A U interstitial in ReO3-type uranyl oxide was studied in r²SCAN with HSE06 band edges (remark: further charges may be stable; The perfect crystal gains by a distortion that a defect or a carrier set off in another calculation, so it is probably unstable at 0 K, and these numbers are for the undistorted form), where its unpaired electrons (charge +6) equals 0.00 and its unpaired electrons (charge +5) equals 1. Within DFT (r2SCAN), FeNiRhZn in F-43m is found to have a magnetic moment of 1.1 μB per atom. SiGe(110) covered by Pd3Pb was studied in DFT (r2SCAN), where its interface energy equals -0.58 J/m². Within hybrid DFT (HSE06), ThSi2-type yttrium disilicide ([100] axis strained uniaxially by -3%) is found to have a lowest optical phonon at the zone centre (negative if imaginary) of 101.7 cm⁻¹. Within DFT (r2SCAN), ScAu2 in I4/mmm is found to have an electrons per atom (filled shells, Sc 3d) of 1.9, a band centre from the Fermi level (filled shells, Sc 3d) of -2.65 eV, an electrons per atom (filled shells, Au 5d) of 9.6 and a band centre from the Fermi level (filled shells, Au 5d) of -4.92 eV. Within DFT (r2SCAN), Ba2PdSi3 in Fmmm is found to have a shear modulus of 34.9 GPa, a Young's modulus of 88.2 GPa, a Poisson ratio of 0.26, a density of 5.01 g/cm³, a hydrostatic bulk modulus of 61.5 GPa and a universal anisotropy index of 0.25. a (111)-oriented Ti2Ni-type Hf2Rh surface was studied in DFT (r2SCAN), where its surface energy equals 1.9 J/m². ErCuSi in P63/mmc was studied in DFT (r2SCAN), where its colour CIELAB (L*) equals 78, its colour CIELAB (a*) equals 3, its colour CIELAB (b*) equals 24 and its colour CIELAB (C*) equals 24. Within r²SCAN+U, majindeite (Mg2Mo3O8) (remark: without LO-TO splitting) is found to have a highest zone-center phonon of 853 cm⁻¹. Substitutional Sn on the Si site in Mg2YSi2 in P2/m (substituted fraction x = 1/12) was studied in DFT (r2SCAN), where its density of states within about 0.4 eV of the Fermi level equals 0.315 states/eV per atom. Within r²SCAN+D3(BJ), Hf2PtSe3Te3 in Cm (-1% uniaxial strain along [010]) is found to have a lowest optical phonon at the zone centre (negative if imaginary) of 39.21 cm⁻¹. Within r²SCAN+rVV10 shifted to the HSE06 gap, AgZnGaSe3 in Cm is found to have a refractive index at 589 nm (along b) of 2.67, a refractive index at 589 nm (at 14° from a) of 2.90 and a refractive index at 589 nm (at 12° from c) of 2.98. Within DFT (r2SCAN), CdPd2PtO6 in Cmmm is found to have a resistivity times mean free path along worst axis of 952 ×10⁻¹⁶ Ω m². Electrons in Ta3Sb(PO4)6 in R3 was studied in HSE06 + spin-orbit coupling (remark: The electrons are so heavy that they may hop rather than move in bands, which the calculation assumes), where its highest power factor over relaxation time (300 K) equals 5.3 ×10¹⁰ W/(m K² s), its highest power factor over relaxation time (600 K) equals 4.8 ×10¹⁰ W/(m K² s) and its highest power factor over relaxation time (900 K) equals 4.0 ×10¹⁰ W/(m K² s). Within r²SCAN+rVV10 and r²SCAN, β-cuprous iodide in P-3m1 is found to have a strongest infrared line of 86 cm-1, a strongest infrared line's intensity of 45.6 km/mol, a total infrared intensity of 57.2 km/mol and a highest polar longitudinal frequency of 175 cm-1. As measured, CuI (zinc blende, F-43m) has a zone-centre LO phonon of 147 cm⁻¹ (190 K, Raman). Ga8P8PoSe31 in P1 was studied in hybrid DFT (HSE06), where its theoretical band gap with spin-orbit coupling equals 1.75 eV.